First-principles data

Experimentally, Hf3Al2 (P42/mnm) has a density of 9.941 g/cm³ (X-ray). At the r2SCAN level, Hf3Al2 (space group #127) shows a density ρ of 9.98 g/cm3, a decomposition energy (negative if stable) of 47 meV atom⁻¹, a cohesive energy (E_coh) of 5.62 eV per atom and a DOS at E_F of 0.83 per eV per atom. According to r²SCAN with spin-orbit coupling, TlPb2Se2F (space group #156) has a uniaxial spin fraction at the CB edge (r2SCAN) of 86 %, a conduction-band-edge spin splitting calculated with r²SCAN of 31 meV, a proportion of spin along one axis at the top of the valence band (r2SCAN meta-GGA) of 50 %, a r2SCAN spin splitting at the valence band maximum of 112 meV and a CBM Rashba splitting parameter calculated with r²SCAN of 0.50 eV Å. According to PBE, LuB3O6 (space group Cc) has a density ρ of 5.52 g/cm3 and a cohesive energy (E_coh) of 6.78 eV per atom. At the PBE level, VIr (space group #51) shows a net magnetic moment μ of 0.19 μ_B/atom. According to LDA, GaBP2 (space group P-4m2) has a Hill-averaged shear modulus G_H of 83.04 GPa, a Young's modulus E in the Hill approximation of 203.6 GPa, an elastic stiffness c11 of 237.8 GPa, an elastic stiffness c12 of 41.23 GPa, an elastic stiffness c13 of 80.46 GPa and an elastic stiffness c33 of 239.5 GPa. At the r2SCAN level, the c-boron nitride (331) surface (remark: may be polar) shows an E_surf of 4.00 J m⁻². At the MACE-MPA-0 (machine-learned potential) level, WGeC2 (space group #160) shows an elastic stiffness c44 of 61.04 GPa, a ν_VRH of 0.336, a longitudinal sound speed in the polycrystalline material of 5.439 km s⁻¹, a polycrystalline shear wave velocity of 2.702 km s⁻¹ and a θ_D^el of 389.7 K. According to HSE06, BeNF7 (space group R3m) has a calculated smallest valence-to-conduction band separation at the same k-point of 5.69 eV. According to r²SCAN+rVV10, GeSb2Se3S (space group R3m) has a lowest optic-mode frequency ω_opt,min of -22 cm^-1 and a top of the phonon spectrum at Γ with the LO–TO correction applied of 261 cm^-1. Experimentally, GaN (P63mc) has a band gap of 3.4 eV (bulk) and a density of 6.09 g/cm³ (298 K). According to r²SCANh, rock-salt gallium nitride (space group #225) has a calculated smallest valence-to-conduction band separation at the same k-point of 4.24 eV, a density ρ of 7.49 g/cm3 and a decomposition energy (negative if stable) of 477 meV atom⁻¹. According to r2SCAN, SrCu3O4 (space group #123) has a density ρ of 5.35 g/cm3, a cohesive energy (E_coh) of 4.42 eV per atom and a DOS at E_F of 0.16 per eV per atom. According to r2SCAN, rhombohedral double perovskite Ba2BiTaO6 has a density ρ of 8.01 g/cm3, a decomposition energy (negative if stable) of 10 meV atom⁻¹ and a cohesive energy (E_coh) of 5.91 eV per atom. At the r2SCAN level, TlHgInTe4 (space group #82) shows a calculated smallest valence-to-conduction band separation at the same k-point of 0.49 eV. According to Boltzmann equation in PET-MAD, on a structure that the potential relaxed and DFT didn't, Hf5N4Se4 (space group #10) (temperature: 300) has a mean phonon thermal conductivity κ_ph at 300 K from the Peierls-Boltzmann equation with a learned interatomic potential of 5.25 W m-1 K-1, a MLIP-BTE lattice thermal conductivity κ_L in the best-conducting direction at 300 K of 7.75 W m-1 K-1, a lowest principal lattice thermal conductivity (LTC) at 300 K from a phonon BTE calculation with a machine learning potential (MLP) of 2.37 W m-1 K-1, a κ_L anisotropy (max/min) at 300 K from the phonon BTE with an ML potential of 3.27, an isotopically pure mean κ_L at 300 K (MLIP, BTE) of 5.34 W m-1 K-1 and an average phonon broadening relative to mode frequency at 300 K from the BTE with a machine-learning force field of 1.2 %. At the PBE level, K2AuBi (space group #63) shows a density ρ of 5.45 g/cm3, a decomposition energy (negative if stable) of -41 meV atom⁻¹ and a cohesive energy (E_coh) of 2.27 eV per atom. Experiment gives Sb2Te3 (rhombohedral, R-3m) a formation enthalpy of -56.5 kJ/mol, or -0.117 eV/atom (298 K). At the r²SCAN+D4 level, antimony(III) telluride (space group #87) shows a formation energy per atom of 0.02 eV per atom.